compound, symmetry, method, result
monoclinic CdZn2S3, Cc, DFT-r2SCAN, cell volume V 511.9 Å³; number of atoms in the cell 24
monoclinic Tl2PbCl6, P2_1/c, r2SCAN+rVV10, volume of the conventional unit cell (Z = 2) 499.7 Å³; volume per atom 27.76 Å³